Computed values

At the PET-MAD-S 1.6 (machine-learned potential) level, MgCd3S2Te2 (Amm2) shows a unit cell volume of 471.0 Å³ and a number of formula units Z of 2. According to r2SCAN+rVV10, Ba3SiO (Pnma) has a volume of the unit cell of 607.6 Å³ and a number of formula units Z of 4. According to rev-vdW-DF2, MnAlTe4 (manganese aluminum telluride) (P2/m) has a unit cell volume (Z = 1) of 157.5 Å³. According to r2SCAN+rVV10, TlAlSi2P4 (P-42m) has a cell volume V (Z = 1) of 217.5 Å³ and a volume per atom of 27.19 Å³. At the MACE-MPA-0 (machine-learned potential) level, DyFe2Ge2 (dysprosium iron germanide) (I4/mmm) (remark: doubtful: it relaxed to a cell whose proportions differ from the given one's by over 8%) shows a unit cell volume of 158.8 Å³ and a number of formula units Z of 2. According to LDA, SrSnTe2 (strontium tin telluride) (R-3m) has a volume of the unit cell (hexagonal axes, Z = 3) of 397.8 Å³. According to r2SCAN, Y4GeN3 (P6_3/mmc) has a volume of the conventional unit cell (Z = 2) of 270.2 Å³. According to r2SCAN, Ti3GaN (Cmcm) has a volume of the unit cell of 270.8 Å³ and a number of atoms in the cell of 20. According to LDA, K2GaH5 (P4/mmm) has a unit-cell volume of 110.2 Å³ and a number of atoms in the cell of 8. According to r2SCAN, ordered Cd0.8Zn0.2S0.2Te0.8 (Cm) has a conventional cell volume (20 atoms) of 631.6 Å³ and a volume per atom of 31.58 Å³. According to PET-OMat-S+D3(BJ) (machine-learned potential), CuAu-ordered GaAlAs2 has a conventional cell volume of 91.43 Å³ and a number of formula units Z of 1. At the r2SCAN level, VRuP2 (P21/m) shows a unit cell volume (8 atoms) of 108.4 Å³. According to r2SCAN+SOC, MgGe3S2Se2 (R-3m) has a cell volume (hexagonal axes) of 495.3 Å³, a number of atoms in the cell of 24 and a volume per atom of 20.64 Å³. According to r2SCAN+rVV10, RbAg2CuTe2 (rubidium silver copper telluride) (C2/m) has a unit cell volume (Z = 4) of 646.1 Å³ and a volume per atom of 26.92 Å³. At the PET-MAD-S 1.6 (machine-learned potential) level, BeSnS2 (P3m1) shows a volume of the conventional unit cell (4 atoms) of 93.49 Å³. At the r2SCAN level, RbCO (I4/mmm) shows a unit cell volume of 221.3 Å³ and a number of atoms in the cell of 12. According to r2SCAN, beta-HgS (F-43m) has a volume of the unit cell (Z = 4) of 209.4 Å³ and a volume per atom of 26.18 Å³. According to PBE+U, BaCo2Ge2O7 (Cmcm) has a unit cell volume of 753.6 Å³ and a number of atoms in the cell of 48. At the HSE06 level, RbMgAsCl6 (P312) shows a volume of the unit cell (9 atoms) of 273.3 Å³. According to EAM (force field), CoNiAl2 (Cmcm) has a unit cell volume (16 atoms) of 183.9 Å³. According to HSE06, the Sc-Rh-Ga-Al compound ScRhGaAl4 (P4/mmm) has a unit cell volume of 117.3 Å³ and a number of atoms in the cell of 7. At the HSE06 level, the Mn-Fe-Ni compound MnFeNi10 (C2/m) shows a conventional cell volume of 273.3 Å³, a number of atoms in the cell of 24 and a volume per atom of 11.39 Å³. According to r2SCAN, Sr2Ag(BO3)2 (C2/m) has a volume of the unit cell of 277.2 Å³, a number of atoms in the cell of 22 and a volume per atom of 12.60 Å³. At the r2SCAN level, MgRh2Zn3Si2 (P3m1) shows a unit-cell volume (8 atoms) of 119.3 Å³.